First-principles data

According to PBEsol, Sc2RuNi in Fm-3m, #225 has a cell volume V (Z = 4) of 248.0 Å³ and a volume per atom of 15.50 Å³. According to r2SCAN, PrCoGe in P4/nmm, #129 has a cell volume V of 123.2 Å³ and a number of atoms in the cell of 6.